Simulation summary

Compound & Space group & Method & Result \\
\hline
C4H12Cu2F4N2O4 & C2/c & r2SCAN+rVV10 & electric field gradient V_zz at N -9.56 ×10²¹ V/m²; (V_xx − V_yy)/V_zz at the N site 0.49; magnitude of the N quadrupole coupling constant 4.73 MHz; position of the highest-frequency peak in the nitrogen NQR spectrum 4.12 MHz; electric field gradient V_zz at Cu -19.9 ×10²¹ V/m²; (V_xx − V_yy)/V_zz at the Cu site 0.09 \\
Rb6PbBr8 & R-3 & r2SCAN+rVV10 & electric field gradient V_zz at Rb -1.52 ×10²¹ V/m²; (V_xx − V_yy)/V_zz at the Rb site 0.95; magnitude of the Rb quadrupole coupling constant 4.90 MHz; position of the highest-frequency peak in the rubidium NQR spectrum 2.80 MHz; electric field gradient V_zz at Pb 1.65 ×10²¹ V/m²; (V_xx − V_yy)/V_zz at the Pb site 0.00 \\
LuMnSi & Pnma & r²SCAN & electric field gradient V_zz at Lu -3.93 ×10²¹ V/m²; (V_xx − V_yy)/V_zz at the Lu site 0.63; magnitude of the Lu quadrupole coupling constant 331 MHz; position of the highest-frequency peak in the lutetium NQR spectrum 68.0 MHz; electric field gradient V_zz at Mn 2.24 ×10²¹ V/m²; (V_xx − V_yy)/V_zz at the Mn site 0.69 \\
YNb2Ru2 & I4/mmm & r²SCAN & electric field gradient V_zz at Ru -8.32 ×10²¹ V/m²; (V_xx − V_yy)/V_zz at the Ru site 0.00; magnitude of the Ru quadrupole coupling constant 92.5 MHz; position of the highest-frequency peak in the ruthenium NQR spectrum 27.7 MHz \\
CaPdGe3 & P2/m & r²SCAN & electric field gradient V_zz at Ca 0.82 ×10²¹ V/m²; (V_xx − V_yy)/V_zz at the Ca site 0.81; magnitude of the Ca quadrupole coupling constant 0.806 MHz; position of the highest-frequency peak in the calcium NQR spectrum 0.161 MHz; electric field gradient V_zz at Pd -6.62 ×10²¹ V/m²; (V_xx − V_yy)/V_zz at the Pd site 0.05 \\
RbPtNpS3 & Cmcm & r2SCAN+rVV10 & electric field gradient V_zz at Rb 3.45 ×10²¹ V/m²; (V_xx − V_yy)/V_zz at the Rb site 0.14; magnitude of the Rb quadrupole coupling constant 11.1 MHz; position of the highest-frequency peak in the rubidium NQR spectrum 5.58 MHz \\
Ba3Pd6Sb2As & P-3m1 & r2SCAN+rVV10 & electric field gradient V_zz at Sb -12.0 ×10²¹ V/m²; (V_xx − V_yy)/V_zz at the Sb site 0.00; magnitude of the Sb quadrupole coupling constant 158 MHz; position of the highest-frequency peak in the antimony NQR spectrum 47.4 MHz; electric field gradient V_zz at As 11.4 ×10²¹ V/m²; (V_xx − V_yy)/V_zz at the As site 0.00 \\
Sc9Zr4In11 & Cmmm & r²SCAN & electric field gradient V_zz at Zr 2.20 ×10²¹ V/m²; (V_xx − V_yy)/V_zz at the Zr site 0.12; magnitude of the Zr quadrupole coupling constant 9.37 MHz; position of the highest-frequency peak in the zirconium NQR spectrum 2.80 MHz \\